First-principles data

Ta6W5Nb (space group Immm); DFT (r2SCAN); volume of the conventional unit cell (Z = 2): 407.4 Å³
Co3Zn (space group #123); SCAN+rVV10; unit cell volume: 44.93 Å³; number of atoms in the cell: 4; volume per atom: 11.23 Å³
MoSSe (space group #164); GFN1-xTB (tight binding) (remark: doubtful: it relaxed to a cell whose proportions differ from the given one's by over 8%); unit cell volume (6 atoms): 114.8 Å³
LaPt5 (space group #191); DFT (r2SCAN); conventional cell volume: 112.0 Å³; number of formula units Z: 1; volume per atom: 18.67 Å³
Zr3Be5Zn (space group #38); DFT (r2SCAN); cell volume V (18 atoms): 256.0 Å³
Zn2STe (space group #122); r2SCAN50; cell volume: 377.3 Å³; number of formula units Z: 4
LiCuF2 (space group #123); DFT (PBE); unit cell volume: 44.34 Å³; number of formula units Z: 1
Hf2Sn2Se3S5 (space group #8); PBE+D3(BJ); unit cell volume: 564.4 Å³; number of formula units Z: 2; volume per atom: 23.52 Å³
Mn5In2N5 (space group I4/mmm); DFT (r2SCAN); cell volume V: 297.8 Å³; number of atoms in the cell: 24; volume per atom: 12.41 Å³
PtNi3Al4 (space group Cmmm); r2SCAN-L; volume of the unit cell (16 atoms): 200.0 Å³
VWAl (space group Cmcm); optB88-vdW; cell volume V: 176.8 Å³; number of atoms in the cell: 12
Li2Cu3Mn5Te10 (space group #3); r2SCAN+rVV10; volume of the conventional unit cell: 565.2 Å³; number of formula units Z: 1; volume per atom: 28.26 Å³
Rb2PtSe5 (space group #11); r2SCAN+rVV10; unit-cell volume: 448.5 Å³; number of atoms in the cell: 16
Zr5SiSn3 (space group #193); SevenNet-l3i5 (machine-learned potential); unit cell volume: 386.7 Å³; number of atoms in the cell: 18
ZnLi3 (space group #139); DFT (r2SCAN); conventional cell volume (Z = 2): 130.9 Å³; volume per atom: 16.36 Å³
ordered InP0.5As0.5 (space group #115); DFT (PBEsol); unit-cell volume (8 atoms): 214.1 Å³